Ir5Pt4B (space group R3m) was studied in r2SCAN meta-GGA, where its heat of formation equals 0.0 eV/atom.